compound	space group	theory	remark	result
MnRh2Ti	P4/mmm, tetragonal	DFT-PBEsol	not the ground state	mass density 9.289 g/cm³; ⟨d_NN⟩ 2.630 angstrom; lattice parameter along the a axis 4.068 angstrom; average distance from the Ti site to its 8 nearest neighbors 2.630 angstrom
Cd3Sn2Se2Te3	R3m	DFT-PBEsol	-	mass density 6.977 g/cm³; ⟨d_NN⟩ 2.948 angstrom; lattice parameter along the a axis 4.226 angstrom; cell parameter along the c axis 51.49 angstrom; average distance from the Cd site to its 6 nearest neighbors 2.935 angstrom
Bi2KNbS6	C2/m, monoclinic	DFT-PBEsol	-	mass density 4.854 g/cm³; ⟨d_NN⟩ 2.534 angstrom; lattice parameter along the a axis 15.22 angstrom; cell length b 6.688 angstrom; cell parameter along the c axis 10.52 angstrom; β (conventional cell) 108.4 degrees
CaHPO3·H2O	P2_1/c, monoclinic	r2SCAN+rVV10	-	mass density 2.46 g/cm³
AgZn2AlSe2S2	Fmm2	DFT-r2SCAN	-	mass density 4.610 g/cm³; ⟨d_NN⟩ 2.355 angstrom; lattice parameter along the a axis 7.988 angstrom; cell length b 8.054 angstrom; cell parameter along the c axis 10.92 angstrom; average distance d_avg from Se to the 4 nearest atoms 2.479 angstrom
KSe3U	Pnma, orthorhombic	r2SCAN+rVV10	-	mass density 5.71 g/cm³; decomposition energy (negative if stable) 64 meV atom⁻¹; cohesive energy 4.40 eV atom⁻¹
SnGe2Si3C2	Pm	DFT-r2SCAN	-	mass density 4.426 g/cm³; ⟨d_NN⟩ 2.010 angstrom; lattice parameter along the a axis 6.154 angstrom; cell length b 3.508 angstrom; cell parameter along the c axis 6.471 angstrom; β (conventional cell) 91.53 degrees
BaF2HMnO2PSm2	R3m, rhombohedral	DFT-r2SCAN	-	mass density 5.95 g/cm³; decomposition energy (negative if stable) 90 meV atom⁻¹
Bi4O6Pd	Fd-3m, cubic	DFT-r2SCAN	-	mass density 8.90 g/cm³; cohesive energy 3.77 eV atom⁻¹
Mg2Sc2Te5	C2/m, monoclinic	r2SCAN+rVV10	-	mass density 5.09 g/cm³; decomposition energy (negative if stable) 5 meV atom⁻¹; cohesive energy 3.98 eV atom⁻¹
amorphous Al61Si39 oxynitride with 22% N	-	r2SCAN+rVV10	a learned potential made the glass	ρ 2.893 g/cm³; Young's modulus E 137.646 GPa; avg. CN of cations 4.238; average bond length 1.767 angstrom; formation energy per atom (E_form) -2.629 eV atom⁻¹
RhCu2Be3	P4/mmm	DFT-r2SCAN	-	mass density 7.12 g/cm³; decomposition energy (negative if stable) 39 meV atom⁻¹; cohesive energy 4.41 eV atom⁻¹; D(E_F) 0.27 per eV per atom